Computed values

At the r²SCAN+rVV10 shifted to the HSE06 gap level, C30H24N4 in P-1 shows a refractive index at long wavelengths of 1.94, an electronic permittivity of 3.78, a refractive index at 589 nm of 2.04, a birefringence at long wavelengths of 0.226, a birefringence at 589 nm of 0.262 and an onset of direct absorption at 1 per μm of 1.11 eV.
At the r²SCAN shifted to the HSE06 gap level, LiSrInF6 in P312 shows a refractive index at long wavelengths of 1.43, an electronic permittivity of 2.05, a refractive index at 589 nm of 1.44, a birefringence at long wavelengths of 0.005, a birefringence at 589 nm of 0.005 and a Abbe number of 92.
At the r²SCAN+rVV10 shifted to the HSE06 gap level, CdOsBr6 in C2/m shows a refractive index at long wavelengths of 2.34, an electronic permittivity of 5.49, a refractive index at 589 nm of 2.79, a birefringence at long wavelengths of 0.320, a birefringence at 589 nm of 0.962 and an onset of direct absorption at 1 per μm of 1.82 eV.
At the r²SCAN shifted to the HSE06 gap level, AmClF2 in Cmcm shows a refractive index at long wavelengths of 1.75, an electronic permittivity of 3.07, a refractive index at 589 nm of 1.78, a birefringence at long wavelengths of 0.098, a birefringence at 589 nm of 0.101 and a Abbe number of 36.
At the r²SCAN shifted to the HSE06 gap level, PbCeWO6 in P-31c shows a refractive index at long wavelengths of 2.25, an electronic permittivity of 5.08, a refractive index at 589 nm of 2.36, a birefringence at long wavelengths of 0.177, a birefringence at 589 nm of 0.198 and an onset of direct absorption at 1 per μm of 3.15 eV.
According to r²SCAN shifted to the HSE06 gap, GdBi2O4F in P4/mmm has a refractive index at long wavelengths of 2.14, an electronic permittivity of 4.59, a refractive index at 589 nm of 2.22, a birefringence at long wavelengths of 0.010, a birefringence at 589 nm of 0.045 and an onset of direct absorption at 1 per μm of 2.84 eV.
According to r²SCAN shifted to the HSE06 gap, potassium rhodizonate (KC3O3) has a refractive index at long wavelengths of 2.21, an electronic permittivity of 4.90, a refractive index at 589 nm of 3.15, a birefringence at long wavelengths of 1.035, a birefringence at 589 nm of 3.024 and an onset of direct absorption at 1 per μm of 1.88 eV.
According to r²SCAN shifted to the HSE06 gap + spin-orbit coupling, PbBeSiO4 in Cm has a refractive index at long wavelengths of 1.90, an electronic permittivity of 3.61, a refractive index at 589 nm of 1.94, a birefringence at long wavelengths of 0.038, a birefringence at 589 nm of 0.047 and a Abbe number of 29.
At the r²SCAN+rVV10 shifted to the HSE06 gap level, Rb2TiSeS2 in Cmcm shows a refractive index at long wavelengths of 2.29, an electronic permittivity of 5.22, a refractive index at 589 nm of 2.84, a birefringence at long wavelengths of 0.297, a birefringence at 589 nm of 1.275 and an onset of direct absorption at 1 per μm of 2.05 eV.
At the r²SCAN+rVV10 shifted to the HSE06 gap level, KTlPbSe2 in C2/m shows a refractive index at long wavelengths of 2.85, an electronic permittivity of 8.12, a refractive index at 589 nm of 3.59, a birefringence at long wavelengths of 0.438, a birefringence at 589 nm of 1.362 and an onset of direct absorption at 1 per μm of 1.52 eV.
At the r²SCAN+rVV10 shifted to the HSE06 gap level, CsRb2LaCl6 in R3 shows a refractive index at long wavelengths of 1.56, an electronic permittivity of 2.43, a refractive index at 589 nm of 1.58, a birefringence at long wavelengths of 0.007, a birefringence at 589 nm of 0.007 and a Abbe number of 47.
At the r²SCAN+rVV10 shifted to the HSE06 gap level, KTl2NpBr6 in P21/c shows a refractive index at long wavelengths of 1.86, an electronic permittivity of 3.48, a refractive index at 589 nm of 1.91, a birefringence at long wavelengths of 0.050, a birefringence at 589 nm of 0.056 and a Abbe number of 30.
According to r²SCAN shifted to the HSE06 gap, Rb2KCuO2 in Pnnm has a refractive index at long wavelengths of 1.78, an electronic permittivity of 3.17, a refractive index at 589 nm of 1.84, a birefringence at long wavelengths of 0.040, a birefringence at 589 nm of 0.053 and a Abbe number of 16.
At the r²SCAN+rVV10 shifted to the HSE06 gap level, rock salt RbCl shows a refractive index at long wavelengths of 1.54, an electronic permittivity of 2.38, a refractive index at 589 nm of 1.56, a Abbe number of 51, an onset of direct absorption at 1 per μm of 6.36 eV and a calculated onset above band gap of 0.01 eV. When it is measured, the refractive index is 1.49 (rocksalt, single crystal) and the electronic permittivity is 2.19 (rock-salt, square of optical refractive index).
At the r²SCAN shifted to the HSE06 gap level, ZnScF5 in C2/c shows a refractive index at long wavelengths of 1.48, an electronic permittivity of 2.18, a refractive index at 589 nm of 1.49, a birefringence at long wavelengths of 0.038, a birefringence at 589 nm of 0.040 and a Abbe number of 79.
According to r²SCAN shifted to the HSE06 gap, PrSiP3 in Pna21 has a refractive index at long wavelengths of 3.39, an electronic permittivity of 11.5, a refractive index at 589 nm of 3.88, a birefringence at long wavelengths of 0.178, a birefringence at 589 nm of 0.195 and an onset of direct absorption at 1 per μm of 1.06 eV.
At the r²SCAN shifted to the HSE06 gap level, Rb4RhO4 in I4/m shows a refractive index at long wavelengths of 1.88, an electronic permittivity of 3.53, a refractive index at 589 nm of 2.02, a birefringence at long wavelengths of 0.312, a birefringence at 589 nm of 0.420 and an onset of direct absorption at 1 per μm of 2.71 eV.
According to r²SCAN+rVV10 shifted to the HSE06 gap, SrCaSe2 in P4/nmm has a refractive index at long wavelengths of 2.21, an electronic permittivity of 4.89, a refractive index at 589 nm of 2.32, a birefringence at long wavelengths of 0.003, a birefringence at 589 nm of 0.004 and a Abbe number of 15.
At the r²SCAN shifted to the HSE06 gap + spin-orbit coupling level, Cs4Ac3BiS8 in R-3m shows a refractive index at long wavelengths of 2.24, an electronic permittivity of 5.02, a refractive index at 589 nm of 2.40, a birefringence at long wavelengths of 0.103, a birefringence at 589 nm of 0.145 and a Abbe number of 8.4.
At the r²SCAN+rVV10 shifted to the HSE06 gap level, Rb2NaPuCl6 in P21/c shows a refractive index at long wavelengths of 1.61, an electronic permittivity of 2.58, a refractive index at 589 nm of 1.62, a birefringence at long wavelengths of 0.007, a birefringence at 589 nm of 0.008 and a Abbe number of 56.
At the r²SCAN+rVV10 shifted to the HSE06 gap level, C16H15NO3S2 in P-1 shows a refractive index at long wavelengths of 1.80, an electronic permittivity of 3.23, a refractive index at 589 nm of 1.87, a birefringence at long wavelengths of 0.395, a birefringence at 589 nm of 0.507 and a Abbe number of 12.
At the r²SCAN+rVV10 shifted to the HSE06 gap level, teschemacherite (NH4HCO3) shows a refractive index at long wavelengths of 1.52, an electronic permittivity of 2.33, a refractive index at 589 nm of 1.54, a birefringence at long wavelengths of 0.124, a birefringence at 589 nm of 0.129 and a Abbe number of 75. In the lab, NH4HCO3 (Pccn) shows a refractive index of 1.536 (teschemacherite, single crystal, at 589 nm, single listed index).
According to r²SCAN shifted to the HSE06 gap, Na4Sc3TcO8 in R-3m has a refractive index at long wavelengths of 1.98, an electronic permittivity of 3.92, a refractive index at 589 nm of 2.42, a birefringence at long wavelengths of 0.249, a birefringence at 589 nm of 1.285 and an onset of direct absorption at 1 per μm of 2.01 eV.
According to r²SCAN+rVV10 shifted to the HSE06 gap, PSe2 in C2/m has a refractive index at long wavelengths of 4.19, an electronic permittivity of 17.6, a refractive index at 589 nm of 4.87, a birefringence at long wavelengths of 1.715, a birefringence at 589 nm of 2.337 and an onset of direct absorption at 1 per μm of 1.11 eV.